Calculated properties

PBE gives LiBeAs (space group P63/mmc) an εs of 23.1.
r2SCAN predicts that the lead fluoride PbF2 (space group Fm-3m) has an εs of 31.1. Experimentally, it has a static permittivity of 29.3 (cubic, temperature doubtful, printed as about 20 K).
r2SCAN+rVV10 predicts that RbSO4F (space group P-1) has an εs of 4.7.
PBEsol gives BaSrGaVO6 (space group F-43m) an εs of 68.2.
r2SCAN gives Rb2MoO3(SeO3) (space group Pnma) an εs of 8.1.
r2SCAN predicts that Al4P3As (space group Amm2) (+2.4% uniaxial strain along [010]) has an εs of 9.8.
PBEsol gives the potassium copper antimonide K5CuSb2 (space group R-3m) (-1.2% equibiaxial strain in (0001)) (remark: doubtful) an εs of 14.1.
r2SCAN+D4 gives ScPS4 (space group P-1) an εs of 8.6.
HSE06+D3 gives the tungsten telluride WTe2 (space group P6_3/mmc) an εs of 16.3.
r2SCAN gives the indium fluoride InF3 (space group R-3c) an εs of 6.0.
PBEsol predicts that ordered In0.25Al0.75N (space group P3m1) has an εs of 9.8.
r2SCAN+D3(BJ)-ATM predicts that C (space group Fd-3m) (+1.5% biaxial strain in the (001) plane) has an εs of 5.8. In the lab, unstrained C (cubic, Fd-3m) shows a static permittivity of 5.7.
PBE+D4 gives CdI2-type MgBr2 (space group P-3m1) an εs of 6.2.
PBEsol gives wurtzite LiCl an εs of 4.6. In the lab, LiCl (Fm-3m) shows a static permittivity of 11 (single crystal, 293 K, at 1 MHz).
PBEsol predicts that ordered CuIn0.5Ga0.5O2 (space group C2/m) (remark: doubtful) has an εs of 9.9.
PBEsol predicts that the scandium gallium nitride Sc5GaN6 (space group P-62m) (remark: doubtful) has an εs of 72.8.
PBEsol gives the yttrium ytterbium aluminum oxide YYbAl2O6 (space group P-3m1) an εs of 15.6.
r2SCAN predicts that the platinum tin selenide PtSnSe (space group Pca2_1) has an εs of 27.1.
r2SCAN predicts that ordered Ga0.8Al0.2P (space group I-4m2) has an εs of 11.0.
PBE+D3(BJ) predicts that trigonal Se (space group P3221) (+2% biaxial strain in the (0001) plane) (remark: doubtful) has an εs of 21.5. Experiment gives unstrained Se (hexagonal, P3121) a static permittivity of 8.5 (300 K).
r2SCAN gives La2BiO4Br (space group P4mm) an εs of 20.6.
PBEsol predicts that the aluminum gallium nitride AlGa2N3 (space group Cmc2_1) ([010] axis strained uniaxially by +1.2%) has an εs of 9.8.
r2SCAN+rVV10 predicts that Rb2Bi2Cl5F3 (space group Amm2) has an εs of 20.0.
r2SCAN gives the magnesium tungsten rhenium oxide Mg2WRe2O12 (space group Pbcn) an εs of 4.7.